According to r²SCAN+rVV10, a CdSe(100) (F-43m)/Rh2S3(100) (Pbcn) junction has a work of separation of 1.06 J/m^2, a shortest interatomic distance across the interface of 2.59 Å and a dipole potential step across the interface of -0.56 eV.

According to r²SCAN with HSE06's shift, a-Al0.74Hf0.26O1.126N0.336 (remark: a learned potential made the glass) has a theoretical Tauc band gap of 4.53 eV and a real part of the refractive index at 633 nm of 1.936.